Simulation summary

NaGaPbO<sub>4</sub> (I-4)
functional: DFT (PBEsol)
volume of the unit cell (14 atoms): 232.9 Å³

HgInGaS<sub>4</sub> (Aem2)
functional: PET-OMat-S (machine-learned potential)
volume of the unit cell: 702.7 Å³
number of atoms in the cell: 28